Simulation summary

FeReP (Pnma) was studied in r2SCAN, where its energy above the hull (EAH) equals 51 meV atom⁻¹, its cohesive energy per atom equals 5.46 eV/atom, its DOS at E_F equals 0.26 per eV per atom, its γ_band equals 1.86 mJ/(mol K²), its mass density equals 13.01 g/cm³ and its heat of formation with spin-orbit effects included equals -0.239 eV/atom.
LiCu2Si (Fm-3m) was studied in r2SCAN, where its energy above the hull (EAH) equals 10 meV atom⁻¹, its cohesive energy per atom equals 3.72 eV/atom, its DOS at E_F equals 0.22 per eV per atom, its γ_band equals 2.04 mJ/(mol K²) and its mass density equals 5.81 g/cm³.